First-principles data

We ran r2SCAN+D3(BJ) on Se (elemental selenium) (C2/m) and found that its unit cell volume is 108.8 Å³ and its number of atoms in the cell is 4. We ran MS2 on B2 YAu (Pm-3m) and found that its volume of the unit cell is 45.50 Å³ and its number of formula units Z is 1.